First-principles data

According to r2SCAN+rVV10, ThOSe in #129 has a lowest optical phonon frequency of 91 cm-1, a wavenumber of the highest vibrational mode at the Brillouin zone center with TO–LO splitting of 565 cm-1 and a total hyperbolic bandwidth of 286 cm-1.
As measured, BaSiO3 (orthorhombic, P212121) has a density of 4.399 g/cm³ (298 K). According to DFT-r2SCAN, BaSiO3 in #148 has a mass density of 4.21 g/cc, a decomposition energy (negative if stable) of 113 meV per atom and a cohesive energy of the solid of 6.17 eV/atom.
When MgO (Fm-3m) at ambient pressure is measured, the band gap is 7.77 eV. At the HSE06@PBE level, MgO (4.5 GPa) shows a calculated E_gap of 6.76 eV.
At the DFT-PBEsol level, MgCo4Sn in #216 shows a largest atomic magnetic moment of 1.36 Bohr magnetons, a magnetization of 0.78 T, an absolute value of the spin polarization at EF of 74 % and a magnetic energy difference ΔE = E_other − EFM (lowest-energy other order) of 30 meV per magnetic atom.